NbSr₂O₄ [I4/mmm] by PBEsol+DMFT -> linear specific heat coefficient γ 13.160 mJ/(mol K²)
Cu₄Ti₃ [I4/mmm] by PBEsol+DMFT -> linear specific heat coefficient γ 16.296 mJ/(mol K²)
CoGa3 with Zn on 4 of 8 Co sites by r2SCAN (remark: it fails the test of stability) -> volume change on formation from the elements -5.39 %, enthalpy of formation -0.0070 eV/atom, ΔE vs. competing phases 0.0903 eV/atom
MnNi2 [I41/amd] by r2SCAN -> energy above the hull (EAH) 40 meV/atom, cohesive energy 4.37 eV per atom, total density of states (TDOS) at EF 0.51 per eV per atom, unrenormalized Sommerfeld coefficient γ0 3.63 mJ/(mol K²), ρ_calc 8.29 g cm⁻³
Y2RuRh [P4/mmm] by r2SCAN -> energy above the hull (EAH) 3 meV/atom, cohesive energy 5.60 eV per atom, total density of states (TDOS) at EF 0.47 per eV per atom, unrenormalized Sommerfeld coefficient γ0 4.44 mJ/(mol K²), ρ_calc 8.05 g cm⁻³
MoW₂Si [P4₂/mmc] by PBEsol+DMFT -> linear specific heat coefficient γ 4.400 mJ/(mol K²)
Zn₅CuZr [P4/mmm] by r2SCAN -> energy above the hull (EAH) 40 meV/atom, cohesive energy 2.62 eV per atom, total density of states (TDOS) at EF 0.41 per eV per atom, unrenormalized Sommerfeld coefficient γ0 6.79 mJ/(mol K²), ρ_calc 7.24 g cm⁻³
Al₆Ir₅CoTa₄ [I-42m] by PBEsol+DMFT -> linear specific heat coefficient γ 38.11 mJ/(mol K²)
Nb₂NiO₆ [P321] by r²SCAN+U -> constant-volume heat capacity (Cv, 50 K) 17.1 J/(mol K), constant-volume heat capacity (Cv, 100 K) 60.3 J/(mol K), constant-volume heat capacity (Cv, 200 K) 132.3 J/(mol K), constant-volume heat capacity (Cv, 298 K) 169.2 J/(mol K), constant-volume heat capacity (Cv, 600 K) 207.0 J/(mol K), constant-volume heat capacity (Cv, 1000 K) 217.8 J/(mol K)
amorphous aluminum boron silicon oxide (Al₀.₅₇B₀.₃₅Si₀.₀₈O₁.₅₄) by r²SCAN+rVV10 (remark: a learned potential made the glass) -> vibrational entropy at 300 K 1.53 k_B per atom, ZPE 106 meV/atom
Sn₆Ru₄Sr [I-42m] by r2SCAN -> energy above the hull (EAH) 0.0 meV/atom, cohesive energy 4.50 eV per atom, total density of states (TDOS) at EF 0.54 per eV per atom, unrenormalized Sommerfeld coefficient γ0 14.1 mJ/(mol K²), ρ_calc 8.43 g cm⁻³, formation energy per atom including spin-orbit coupling -0.265 eV per atom
NdB4 [P4/mbm] by r2SCAN -> phonon contribution to the entropy (T = 50 K) 3.5 J/(mol K), phonon contribution to the entropy (T = 100 K) 14.0 J/(mol K), phonon contribution to the entropy (T = 200 K) 37.5 J/(mol K), phonon contribution to the entropy (T = 298 K) 62.0 J/(mol K), phonon contribution to the entropy (T = 600 K) 126.0 J/(mol K), phonon contribution to the entropy (T = 1000 K) 183.0 J/(mol K)
GaZnCuCo [P4mm] by r2SCAN -> energy above the hull (EAH) 73 meV/atom, cohesive energy 3.31 eV per atom, total density of states (TDOS) at EF 0.34 per eV per atom, unrenormalized Sommerfeld coefficient γ0 3.20 mJ/(mol K²), ρ_calc 8.70 g cm⁻³
SnGeVO₆ [P4₂nm] by r²SCAN+U -> phonon contribution to the entropy (T = 50 K) 4.5 J/(mol K), phonon contribution to the entropy (T = 100 K) 24.3 J/(mol K), phonon contribution to the entropy (T = 200 K) 81.0 J/(mol K), phonon contribution to the entropy (T = 298 K) 136.8 J/(mol K), phonon contribution to the entropy (T = 600 K) 266.4 J/(mol K), phonon contribution to the entropy (T = 1000 K) 374.4 J/(mol K)
Ni₃La₂Si₅ [Ibam] by r2SCAN -> energy above the hull (EAH) 0.0 meV/atom, cohesive energy 5.28 eV per atom, total density of states (TDOS) at EF 0.30 per eV per atom, unrenormalized Sommerfeld coefficient γ0 7.1 mJ/(mol K²), ρ_calc 6.07 g cm⁻³
CaC [P4/mmm] by r2SCAN -> energy above the hull (EAH) 130 meV/atom, cohesive energy 4.95 eV per atom, total density of states (TDOS) at EF 0.39 per eV per atom, unrenormalized Sommerfeld coefficient γ0 1.84 mJ/(mol K²), ρ_calc 2.00 g cm⁻³
ordered PuI₀.₅Cl₁.₅ [C2/m] by r²SCAN+rVV10 -> energy above the hull (EAH) 99 meV/atom, cohesive energy 4.14 eV per atom, total density of states (TDOS) at EF 0.21 per eV per atom, unrenormalized Sommerfeld coefficient γ0 1.53 mJ/(mol K²), ρ_calc 5.94 g cm⁻³, formation energy per atom including spin-orbit coupling -1.906 eV per atom
PdSn2 [Fm-3m] by PBEsol -> lowest optical-branch frequency at the BZ center (negative for an imaginary mode) 130.9 cm⁻¹, average linear thermal expansion coefficient at 300 K 13.14 ×10⁻⁶ K⁻¹, Gruneisen gamma at 300 K 2.021, Cp(300 K) 75.42 J/(mol K), entropy at 298.15 K 127.59 J/(mol K)
Pd₂NbTi₃ [P4/mmm] by PBEsol+DMFT -> linear specific heat coefficient γ 23.298 mJ/(mol K²)
CoIr₂Sc₃(10-10) slab [P-3m1], 3.9 Å film by PBEsol+DMFT -> linear specific heat coefficient γ 11.316 mJ/(mol K²)
Ni₄CaO₆ [Cmcm] by r²SCAN+U -> energy above the hull (EAH) 54 meV/atom, total density of states (TDOS) at EF 0.35 per eV per atom, unrenormalized Sommerfeld coefficient γ0 9.1 mJ/(mol K²), ρ_calc 5.69 g cm⁻³
Mg₃₀CuCaO₃₂ [P4/mmm] by r2SCAN -> constant-volume heat capacity (Cv, 50 K) 32 J/(mol K), constant-volume heat capacity (Cv, 100 K) 275 J/(mol K), constant-volume heat capacity (Cv, 200 K) 870 J/(mol K), constant-volume heat capacity (Cv, 298 K) 1184 J/(mol K), constant-volume heat capacity (Cv, 600 K) 1478 J/(mol K), constant-volume heat capacity (Cv, 1000 K) 1549 J/(mol K)
amorphous lanthanum niobium oxide (La₀.₅₂Nb₀.₄₈O₁.₉₈) by r²SCAN+rVV10 (remark: a learned potential made the glass) -> vibrational entropy at 300 K 2.71 k_B per atom, ZPE 62.5 meV/atom
ErRhSn [P-62m] by r2SCAN -> constant-volume heat capacity (Cv, 50 K) 33.3 J/(mol K), constant-volume heat capacity (Cv, 100 K) 58.8 J/(mol K), constant-volume heat capacity (Cv, 200 K) 70.2 J/(mol K), constant-volume heat capacity (Cv, 298 K) 72.6 J/(mol K), constant-volume heat capacity (Cv, 600 K) 74.4 J/(mol K), constant-volume heat capacity (Cv, 1000 K) 74.7 J/(mol K)